{"compound": "Ni4O5Zn(001) slab", "space_group": "Immm, no. 71", "system": "21.9 Å film", "method": "PBEsol", "remark": "not the ground state; doubtful: the cells may be in different spin or electronic states, so their differences needn't come from the stated change", "specific surface energy [J/m^2]": 1.19}
{"compound": "Al6MoO12(0001) slab", "space_group": "R-3, no. 148", "method": "r2SCAN", "specific surface energy [J/m^2]": 1.24}
{"compound": "C8H18Cu3N12O6S2(10-1) slab", "space_group": "P-1, no. 2", "system": "terminated by N over CuHO", "method": "r2SCAN+rVV10", "specific surface energy [J/m^2]": 0.21}
{"compound": "B6CLi(031) slab", "space_group": "Amm2, no. 38", "method": "r2SCAN", "remark": "may be polar", "specific surface energy [J/m^2]": 3.01}